DFT results

formula, space group, case, method, remark, result
AuBr(001) (P4_2/ncm) on top of MoTe2(0001) (P6_3/mmc), -, -, r2SCAN+rVV10, -, work of interfacial separation 0.233 J/m²; minimum distance across the interface d_min 3.75 Å; interfacial dipole energy -0.0554 eV
Fe2NiPtGe8, Immm, -, PBEsol, -, volume 17.5 Å3/atom
BaCaO4, P-1, -, r2SCAN, -, α_e 3.61; binding energy of the electron polaron 167 meV; electron polaron effective mass 2.0 m0; dimensionless Fröhlich hole–phonon coupling constant 5.23; binding energy of the hole polaron 250 meV; effective longitudinal optical phonon frequency 44 meV
BiS3Sc, Pnma, -, r2SCAN+rVV10, -, CB to CB+1 separation ΔE at the CBM k-point 0.48 eV; smallest energy separation to the next band among states near the valence band maximum 0.00 eV; lowest hole effective mass in any crystal direction 0.93 m0; largest principal effective mass of holes 2.16 m0; magnitude of the exchange splitting of the valence band edge 0.00 eV; splitting between the top two valence bands at the VBM 0.19 eV
MgAgAs-type AuSnTm, -, -, HSE06, 4f levels left out, theoretical E_g 0.18 eV
Nb3Mn3Si2B, P-62m, -, r2SCAN, -, ΔH_f -0.55 eV/atom
GeSi7Ta4, Pmm2, -, PBEsol, -, volume 14.6 Å3/atom
Ir2La4Pd, C2/m, -, r2SCAN, -, shear modulus G 17.1 GPa; Young modulus 46.3 GPa; lateral contraction ratio ν 0.36; calculated density 8.42 g/cc; hydrostatic bulk modulus 52.2 GPa; elastic anisotropy index Aᵁ 0.32
Na2PdH6, Fm-3m, -, HSE06+BSE, -, refractive index n at 589 nm with electron-hole interaction 2.183
CaCdI4, C2/m, "sheet, 1 layer", HSE06+D3, -, surface IP 7.25 eV
PtCoO2(11-20) (R-3m) on top of SnSe(100) (Pnma), -, -, r2SCAN+rVV10, this method failed a lab check: work of separation, work of interfacial separation 1.40 J/m²
AgAs2CuMg2, Pm, -, r2SCAN, -, plasma frequency 0.62 eV; root mean square (RMS) electron velocity on the Fermi surface 3.08 ×10⁵ m/s; figure of merit ρ_0λ 425 ×10⁻¹⁶ Ω m²; plasma frequency along the direction where it is lowest 0.48 eV; maximum Drude plasma frequency 0.74 eV; electrical resistivity times electron mean free path (ρ·λ) for transport along the best axis 329 ×10⁻¹⁶ Ω m²
AgCaF6In, P4_2nm, -, r2SCAN, -, n(F 2p) per atom summed over filled states 5.7; mean energy of the filled fluorine 2p states measured from the valence band edge -3.95 eV
AlLaSn, P-6m2, -, r2SCAN, -, unscreened Drude plasma energy 1.90 eV; smallest principal Drude plasma energy ħω_p 1.68 eV; energy of the lowest-lying plasmon 12.95 eV; quasi-static Q_LSPR (−ε_1/ε_2) at 633 nm 0.13; solar absorptance α_s (opaque) 44 %; T_vis of a 10 nm film 33 %
Cu3La2Ni, Pmm2, -, r2SCAN, "metallic, and in good metals electrons carry most of the heat", electronic thermal conductivity from the Wiedemann–Franz law at 300 K 21 W m⁻¹ K⁻¹; B/G 6.16; longitudinal wave velocity 3.59 km s⁻¹; S-wave velocity V_S 1.31 km s⁻¹; average elastic wave velocity v_m 1.49 km s⁻¹; Debye temperature θ_D 163 K; glass limit of κ_lat 0.47 W m⁻¹ K⁻¹
4H-CSi, -, O at an interstitial site paired with F at an interstitial site, r2SCAN, -, metastable (0/+) charge transition level above the VBM 0.89 eV; metastable (-/0) charge transition level above the VBM 0.40 eV
Pt4V, I4/m, "(110) slab, 8.7 Å slab", HSE06, -, theoretical E_g 0.00 eV
Ir7Co, Fm-3m, -, SevenNet-l3i5 (machine-learned potential), -, ΔH_f -0.02 eV/atom
antifluorite Ca2Ge, -, vacant Ca site, HSE06, -, (0/2+) charge transition level below the CBM 0.64 eV; (-/0) charge transition level above the VBM 0.51 eV; (-/0) charge transition level below the CBM 0.52 eV
Rb2USe3S, Immm, -, r2SCAN+rVV10, -, S quadrupolar coupling magnitude 3.65 MHz; S NQR frequency ν_NQR (highest line) 1.88 MHz
NiRu3, Pmm2, -, PBEsol, without LO-TO splitting, highest-frequency Γ mode without LO–TO splitting 265 cm^-1
H4S3SeSr2, Cm, uniaxial strain ∥ [001]: -3%, rVV10, -, min. optical phonon freq. at Γ (imag. as negative) 28.32 cm^-1
amorphous W74Ni26 (at.%), -, -, r2SCAN, a learned potential made the glass, Kubo-Greenwood resistivity at 300 K 139 μΩ-cm
Co2Ge3Se3, R-3, -, r2SCAN, -, n(Se 4p) per atom summed over filled states 4.3; mean energy of the filled selenium 4p states measured from the valence band edge -3.91 eV